Task: estimate the r²SCAN+SOC result for In2AlN2As (space group Imm2).
Answer: unit-cell volume 206.5 Å³ and number of formula units Z 2